| formula | symmetry | case | method | result |
|---|---|---|---|---|
| RhIr8 | I4/mmm | - | DFT (r2SCAN) | imaginary part of the interband dielectric function at 3 eV 17; imaginary part of the interband dielectric function at 5 eV 5.4 |
| Sc4In2GaN7 | I4mm | +0.8% uniaxial strain along [001] | DFT (PBEsol) | atomic volume 11.5 A^3/atom |
| Y3Pt2Ni | P21/m | (010) surface, 8.7 Å film | DFT (r2SCAN) | calculated band gap E_g 0.00 eV |
| C12H10Br2N2Zn | P-1 | - | r2SCAN+rVV10 | main component V_zz of the EFG tensor at Zn 2.49 ×10²¹ V/m²; asymmetry parameter of the electric field gradient at Zn 0.55; magnitude of the Zn quadrupole coupling constant 7.36 MHz; highest pure quadrupole resonance frequency of zinc 2.10 MHz |